Computed values

formula & symmetry & functional & remark & result \\
\hline
tetragonal Bi$_{12}$GeO$_{20}$ & I$\bar{4}$, tetragonal & HSE & - & net magnetic moment 0.00 μB per formula unit \\
DyInO3 & P63cm & HSE & 4f moments left out & total spin moment per formula unit 0.00 μB \\
monoclinic manganese phosphorus trisulfide & C2/m, monoclinic & PBE+D2 & - & total magnetic moment 0.00 μB per formula unit \\
tetragonal Ta-Be compound Ta$_{2}$Be & I4/mcm, tetragonal & r2SCAN+rVV10 & - & magnetic moment per formula unit 0.00 μB \\
CaCu5-type lanthanum pentanickel & P6/mmm, hexagonal & RPBE & - & magnetic moment 1.51 μB/formula unit \\
monoclinic Zn$_{2}$InNbN$_{4}$ (zinc indium niobium nitride) & Pc, monoclinic & r²SCAN & - & total magnetic moment per formula unit 0.00 μB \\
C15 Laves phase TaV$_{2}$ & - & revTPSS & - & total magnetic moment 0.00 μB per formula unit \\
tetragonal Ba$_{3}$V$_{2}$O$_{7}$ (barium vanadium oxide) & I4/mmm, tetragonal & HSE & - & total moment μ$_{tot}$ 0.00 μB per formula unit \\
monoclinic Rb$_{6}$Mn$_{7}$F$_{20}$ (rubidium manganese fluoride) & C2/m, monoclinic & r2SCAN+U & - & magnetic moment 0.00 μB/formula unit \\
rhombohedral Ni$_{2}$ScSbO$_{6}$ & R3, rhombohedral & r2SCAN+U+rVV10 & - & total magnetic moment 0.00 μB/formula unit \\
thortveitite-type cobalt pyroarsenate & - & r²SCAN & - & total moment μ$_{tot}$ 0.00 μB per formula unit \\
tetragonal Mn$_{2}$C (manganese carbide) & I4/mcm, tetragonal & GGA-PBEsol & another spin order may be lower & magnetic moment per formula unit 0.55 μB \\
trigonal CaIrTeO$_{6}$ & P$\bar{3}$1c, trigonal & r²SCAN & - & total magnetic moment 0.00 μB/formula unit \\
tetragonal CdAu$_{2}$O$_{4}$ (cadmium gold oxide) & I4$_{1}$/a, tetragonal & r²SCAN & - & magnetic moment 0.00 μB per formula unit \\
W2SeS3 & Cmce & r²SCAN & - & total spin moment 0.00 μB per formula unit \\
rhombohedral Co-Pd-Ni compound Co$_{5}$PdNi$_{2}$ & R3m, rhombohedral & GGA-PBEsol & another spin order may be lower & total magnetic moment 9.85 μB per formula unit \\
Tb5SnTe4 & I4/m & r2SCAN+rVV10 & 4f moments left out & magnetic moment 0.00 μB/formula unit \\
Hf3MoN6 & Ia-3 & r²SCAN & - & net moment 0.00 μB/formula unit \\
tetragonal Ti-Mn-Pd compound TiMn$_{4}$Pd$_{15}$ & P4/mmm, tetragonal & r²SCAN & - & net magnetic moment 0.00 μB/formula unit \\
trigonal Ti$_{2}$AuZnSb$_{3}$ (titanium gold zinc antimonide) & P3m1, trigonal & r2SCAN+rVV10 & - & magnetic moment 0.00 μB/formula unit \\
monoclinic Cu$_{2}$Pt$_{3}$O$_{8}$ (copper platinum oxide) & C2/m, monoclinic & r2SCAN+U & - & M$_{tot}$ per f.u. 0.00 μB \\
tetragonal U-Fe-Ga compound UFeGa$_{5}$ & P4/mmm, tetragonal & r²SCAN & - & magnetic moment 0.00 μB per formula unit \\
rhombohedral ZnInPS & R3m, rhombohedral & B3LYP & - & magnetic moment 0.00 μB per formula unit \\
RhCoPt2 & R-3m & LDA & another spin order may be lower & M$_{tot}$ per f.u. 2.15 μB \\
Ba2Ac2FeCrTi2O12 & I-42d & r²SCAN & - & magnetic moment per formula unit 0.00 μB \\
monoclinic Hf$_{2}$VN$_{3}$ (hafnium vanadium nitride) & P2$_{1}$/m, monoclinic & HSE & another spin order may be lower & magnetic moment 2.12 μB per formula unit \\
cubic Ta-Ir-Al compound TaIrAl$_{2}$ & Fm$\bar{3}$m, cubic & r²SCAN & - & total spin moment 2.3 μB/formula unit \\
Hf4GaN2 & Cmcm & r²SCAN & - & net moment per formula unit 0.00 μB \\
rhombohedral KLu$_{2}$FeS$_{6}$ (potassium lutetium iron sulfide) & R$\bar{3}$, rhombohedral & HSE & another spin order may be lower & total magnetic moment 3.0 μB per formula unit \\
tetragonal KMnSe$_{2}$ (potassium manganese selenide) & I$\bar{4}$m2, tetragonal & GGA-PBEsol & - & total magnetic moment per formula unit 4.0 μB \\
monoclinic sodium nickel oxide & - & rVV10 & - & total magnetic moment 1.0 μB/formula unit \\
B1 scandium arsenide & - & r2SCAN+rVV10 & - & M$_{tot}$ per f.u. 0.00 μB \\